Computed values

Crystal & Space group & Functional & Cell volume V (Z = 2) [Å³] \\
\hline
monoclinic Cd$_{3}$SeSn$_{2}$Te$_{4}$ & Cm & PET-MAD-S 1.6 (machine-learned potential) & 723.8 \\